Calculated properties

compound & symmetry & method & result \\
\hline
AsSCl & P2$_1$/c, no. 14 & the Bethe-Salpeter equation (on r2SCAN's bands) & total oscillator strength of the first bright excitonic transition 0.28 per nm³; energy of the lowest singlet exciton relative to the lowest triplet 179.2 meV; oscillator strength of the first bright exciton along its strongest polarization direction 0.9 per nm³; BSE binding energy of the lowest singlet exciton 0.374 eV; E(first bright exciton) − E(S$_1$) 0.000 meV \\
CsP$_4$N$_7$ & Pnma, no. 62 & the Bethe-Salpeter equation (on r2SCAN's bands) & total oscillator strength of the first bright excitonic transition 0.38 per nm³; energy of the lowest singlet exciton relative to the lowest triplet 68.6 meV; oscillator strength of the first bright exciton along its strongest polarization direction 1.2 per nm³; BSE binding energy of the lowest singlet exciton 0.500 eV; E(first bright exciton) − E(S$_1$) 86 meV; energy spacing from the lowest singlet exciton (S$_1$) to the first nondark one 0.000 meV \\
AlPS$_4$ & P-42c, no. 112 & the Bethe-Salpeter equation (on r2SCAN's bands) & total oscillator strength of the first bright excitonic transition 0.51 per nm³; energy of the lowest singlet exciton relative to the lowest triplet 323.4 meV; BSE binding energy of the lowest singlet exciton 1.202 eV; E(first bright exciton) − E(S$_1$) 629 meV \\
NaH3S2 & C2/m & the Bethe-Salpeter equation (on r2SCAN's bands) & total oscillator strength of the first bright excitonic transition 0.21 per nm³; energy of the lowest singlet exciton relative to the lowest triplet 504.1 meV; BSE binding energy of the lowest singlet exciton 1.299 eV; E(first bright exciton) − E(S$_1$) 24 meV \\